ordered Nb0.25Ta0.75 (space group P4/mmm, no. 123), at the lattice parameters of NbMo3 by DFT (PBEsol) → DOS within ~0.2 eV of EF 1.199 states/eV per atom, ⟨vF⟩ 5.833 10⁵ m/s
Sc2RuZn2 (space group I4/mmm, no. 139) by DFT (PBEsol) → DOS within ~0.2 eV of EF 0.318 states/eV per atom
Hf2GaSb3 (space group P-4m2, no. 115), at the lattice parameters of Hf2SnSb3 by rev-vdW-DF2 → DOS within ~0.2 eV of EF 0.476 states/eV per atom
RuAl6Si2 (space group P-62m, no. 189), (10-10) facet, 17.5 Å slab by WC → DOS within ~0.2 eV of EF 0.241 states/eV per atom
ScPdGa (space group P-6m2) by r2SCAN+SOC → DOS within ~0.2 eV of EF 0.545 states/eV per atom, ⟨vF⟩ 4.661 10⁵ m/s
VMnCoNi (space group Pmmm, no. 47) by DFT-LDA → DOS within ~0.2 eV of EF 0.866 states/eV per atom, ⟨vF⟩ 2.970 10⁵ m/s, spin polarisation near the Fermi level 14.37 %, Hill shear modulus 141.1 GPa, E_Hill 360.2 GPa, largest local spin magnetic moment μ_spin 1.213 μB
TaTi3P4 (space group C2, no. 5), pressure: 4 GPa by BEEF-vdW → DOS within ~0.2 eV of EF 0.943 states/eV per atom
CaZn2GaAl (space group Imm2, no. 44) by HSE06 hybrid DFT → DOS within ~0.2 eV of EF 0.311 states/eV per atom